Holes in the valence band of BaTa₂O₆ (space group Pmma, No. 51) was studied in r2SCAN + SOC, where its thermopower S with 1e+18 carriers/cm³ at room temperature equals 743 μV/K, its thermopower S with 1e+19 carriers/cm³ at room temperature equals 545 μV/K, its thermopower S with 1e+20 carriers/cm³ at room temperature equals 348 μV/K and its thermopower S with 1e+21 carriers/cm³ at room temperature equals 155 μV/K. Within r²SCAN, SrCu₇O₁₂ (space group Im3̄, No. 204) is found to have a volume per atom of 9.6 Å³/atom. Within GGA-PBEsol, Ta₂NbV₃Mn₆ (space group Cmmm, No. 65) (+2% isotropic strain within the (010) plane) is found to have a minimum optical phonon frequency ω_min at the Γ point (imaginary modes negative) of 110.3 cm-1. ordered Mg₀.₅Cd₀.₅Cu₂O₃ (space group Pmm2, No. 25) was studied in SevenNet-l3i5 (machine-learned potential), where its minimum optical phonon frequency ω_min at the Γ point (imaginary modes negative) equals 71.76 cm-1. C₉H₆FNO₃S (space group P1̄, No. 2) was studied in r2SCAN+rVV10, where its shortest C–H distance equals 1.08 Å, its shortest C–N distance equals 1.32 Å, its shortest C–O distance equals 1.34 Å, its distance between nearest carbon atoms equals 1.35 Å, its shortest O–S distance equals 1.42 Å and its shortest S–F distance equals 1.57 Å. Pb₇Sn₃ (space group C2/m, No. 12) (+1% isotropic strain within the (001) plane) was studied in PET-OMAD-S (machine-learned potential), where its minimum optical phonon frequency ω_min at the Γ point (imaginary modes negative) equals 21.69 cm-1. Within r²SCAN, BiCu2F8 (space group I422) is found to have a net magnetic moment μ of 0.09 μ_B/atom. ZnFeP₂O₇ (space group P1̄, No. 2) was studied in HSE, where its ε_∞ equals 2.94, its optical index n equals 1.71, its refractive index anisotropy (Δn) equals 0.033, its reflectivity below the band gap equals 0.069 and its electronic polarizability volume equals 11.4 Å³ per formula unit. Within rVV10, ScTaO₄ (space group P2/m, No. 10) is found to have a heat of formation of -3.15 eV per atom. Within r²SCAN, V₄GaGeN₂ (space group P6̄m2, No. 187) is found to have a heat of formation of -0.83 eV per atom. F4̄3m AlSb(110) deposited on I4̄2m Cu₂HgGeS₄(110) was studied in r2SCAN+rVV10, where its interfacial work of separation equals 1.12 J/m^2, its smallest cross-interface atomic separation equals 2.26 Å and its dipole-induced potential shift at the interface equals -0.94 eV. Within r²SCAN, CaLaNi2Si4 (space group Amm2) (at 6 GPa) is found to have a minimum optical phonon frequency ω_min at the Γ point (imaginary modes negative) of 123.8 cm-1. MnTe₂ (space group R3̄m, No. 166) was studied in r2SCAN+rVV10, where its magnitude of the Mn spin magnetic moment with spin-orbit coupling equals 3.74 μB and its magnitude of the Te spin magnetic moment with spin-orbit coupling equals 0.18 μB. Within r2SCAN+rVV10, Fm3̄m KF(100) deposited on Fm3̄m MgS(100) is found to have an interfacial work of separation of 0.548 J/m^2, a smallest cross-interface atomic separation of 2.50 Å and a dipole-induced potential shift at the interface of -3.43 eV. Within r2SCAN with HSE06 band edges, the O_N defect in MoN₂ (space group P6₃/mmc, No. 194) is found to have a zero-phonon transition energy for hole capture by the q = 0 defect of 0.79 eV, a Franck–Condon relaxation energy on hole trapping by the 0 charge state of 0.49 eV, an average phonon energy ⟨ħω⟩ for hole trapping at a defect of charge 0 of 39 meV, a Huang–Rhys factor (lower bound) for hole capture in the 0 charge state of 12.4 and a classical hole capture barrier (q = 0) of 0.05 eV. FeIrO₃ (space group P6₃/mmc, No. 194) was studied in HSE, where its computed minimum direct band gap equals 1.13 eV.